* ZnGaAsS [R3m]: r²SCAN+rVV10 net magnetic moment 0.00 μB/formula unit